Crystal & Symmetry & System & Method & Result \\
\hline
Ni$_2$LaSrO$_4$ & I4/mmm & double counting: following, kelvin: 600 & PBEsol+DMFT at 600 K, paramagnetic & paramagnet's gap by DMFT 0.0 eV; mass enhancement by DMFT 2.5; electronic heat capacity coefficient γ by DMFT, per formula unit 21.8 mJ/(mol K²); paramagnet's largest lasting local moment along one axis by DMFT 0.5 μB; largest instantaneous local moment along one axis by DMFT 1.13 μB \\
Cs4SbP3 & Pmmm & - & r2SCAN+rVV10 & density 3.59 g/cm³; energy above competing phases 120 meV/atom; cohesive energy 2.57 eV/atom \\